Calculated properties

formula	space group	method	partial DOS of Sr 4d states at EF per eV and Sr atom	partial DOS of Zn 3d states at EF per eV and Zn atom	partial DOS of Bi 6s states at EF per eV and Bi atom	partial DOS of Bi 6p states at EF per eV and Bi atom	partial DOS of Sb 5s states at EF per eV and Sb atom	partial DOS of Sb 5p states at EF per eV and Sb atom
BiZnSr₂Sb	P2₁/m	r2SCAN+rVV10	0.014	0.001	0.002	0.067	0.001	0.053